Mn2CoAl3 [P4/mmm] was studied in DFT-r2SCAN, where its cell volume equals 77.94 Å³ and its number of formula units Z equals 1.
HfAuZn2 [F-43m] was studied in DFT-PBEsol, where its cell volume (16 atoms) equals 260.8 Å³ and its volume per atom equals 16.30 Å³.
In2Au2Mg [Pmmn] was studied in DFT-r2SCAN, where its cell volume equals 212.2 Å³, its number of atoms in the cell equals 10 and its volume per atom equals 21.22 Å³.
SiNCl [Pca2_1] was studied in r2SCAN+D4, where its cell volume equals 210.1 Å³ and its number of atoms in the cell equals 12.
Sn2Ba3GeF18 [R32] was studied in PET-MAD-S 1.6 (machine-learned potential), where its cell volume (hexagonal axes) equals 1242 Å³, its number of atoms in the cell equals 72 and its volume per atom equals 17.25 Å³.
AlZrSc [P4/nmm] was studied in SevenNet-l3i5 (machine-learned potential), where its cell volume (6 atoms) equals 127.1 Å³.
BiInTlLaSe4 [P2/m] was studied in DFT-r2SCAN, where its cell volume (Z = 1) equals 248.6 Å³.
Within PET-MAD-S 1.6 (machine-learned potential), triclinic WO3 [P-1] is found to have a cell volume of 432.2 Å³ and a number of formula units Z of 8.
Within PET-OMAD-S (machine-learned potential), Ga4InAlAs6 [Cm] is found to have a cell volume of 566.7 Å³ and a number of formula units Z of 2.
Pt2Ga [P-62m] was studied in PET-OMat-S (machine-learned potential), where its cell volume (9 atoms) equals 137.3 Å³ and its volume per atom equals 15.26 Å³.
Within r2SCAN+rVV10, Bi2CaSrCs2 [P2_1/m] is found to have a cell volume of 516.2 Å³ and a number of atoms in the cell of 12.
Within PET-MAD-S 1.6 (machine-learned potential), CuIrMo3Ti3 [R3] is found to have a cell volume (hexagonal axes) of 360.4 Å³ and a number of atoms in the cell of 24.